Calculated properties

| formula | symmetry | functional | result |
|---|---|---|---|
| Li2Pd2Al | R-3m, rhombohedral | r²SCAN | volume of the unit cell (hexagonal axes, Z = 3) 207.8 Å³; volume per atom 13.85 Å³ |
| Cu2CdSiTe2Se2 | C2, monoclinic | r²SCAN | volume of the unit cell 401.6 Å³; number of atoms in the cell 16 |
| Rb2PbS2 | Ibam, orthorhombic | GGA-PBEsol | volume of the unit cell 703.4 Å³; number of atoms in the cell 20; volume per atom 35.17 Å³ |
| B4NAsSb2 | P3m1, trigonal | r²SCAN | volume of the unit cell (8 atoms) 113.8 Å³; volume per atom 14.23 Å³ |
| HgP4 | P-3m1, trigonal | r²SCAN+D4 | volume of the unit cell 111.9 Å³; number of atoms in the cell 5 |
| PbMg4SeTe4 | I4/mmm, tetragonal | PET-MAD-S 1.6 (machine-learned potential) | volume of the unit cell (20 atoms) 540.3 Å³ |
| POF | P21, monoclinic | r²SCAN+D3(BJ) | volume of the unit cell 93.03 Å³; number of atoms in the cell 6 |
| AgBiSe | Pnma | PET-MAD-S 1.6 (machine-learned potential) | volume of the unit cell 366.2 Å³; number of atoms in the cell 12 |
| FeCo4 | R-3m | MEAM (force field) | volume of the unit cell (hexagonal axes) 168.5 Å³; number of atoms in the cell 15 |
| Mn3Rh | P-4m2, tetragonal | r²SCAN | volume of the unit cell 56.77 Å³; number of atoms in the cell 4 |
| Magnéli phase V3O5 | P2/c, monoclinic | r²SCANh | volume of the unit cell (32 atoms) 326.1 Å³; volume per atom 10.19 Å³ |
| YNi2B2C | I4/mmm, tetragonal | PET-OMat-S (machine-learned potential) | volume of the unit cell 130.3 Å³; number of atoms in the cell 12; volume per atom 10.86 Å³ |
| diamond cubic Si | Fd-3m | CHGNet 0.3.0 (machine-learned potential) | volume of the unit cell (8 atoms) 162.8 Å³ |
| NbTiSi | I4/mmm, tetragonal | HSE | volume of the unit cell (Z = 4) 187.1 Å³ |
| Zr2VS4Se2 | Cm, monoclinic | rev-vdW-DF2 | volume of the unit cell 384.7 Å³; number of atoms in the cell 18 |
| rutile-type IrO2 | - | r²SCAN+D3(BJ) | volume of the unit cell (6 atoms) 63.28 Å³ |